When ZrSe2S (P21/m, monoclinic) is calculated with r²SCAN+rVV10 (remark: without LO-TO splitting), the maximum zone-center phonon frequency (no LO-TO splitting) is 341 cm^-1.
When Hf2Sn (I4/mmm) is calculated with r²SCAN+SOC (remark: doubtful: the average over energy may be far from the value at the Fermi level itself, and can even change the other way), the density of states within about 0.2 eV of the Fermi energy is 0.498 states/eV per atom.
We ran r2SCAN on LaNiCu (C2/m) and found that its ε′(633 nm) is -1.1 and its ε2 at 633 nm is 21.
We ran r²SCAN+rVV10 on YIn2GaBr6 (R3, rhombohedral) and found that its n-type DOS effective mass is 4.5 m_e, its effective density of states for electrons at T = 300 K is 2.4e+20 cm⁻³, its energy separation to the next conduction band is 0.35 eV, its effective hole mass is 0.97 m_e, its density of states effective mass of holes is 1.1 m_e and its effective density of states at the valence band edge at 300 K is 3e+19 cm⁻³.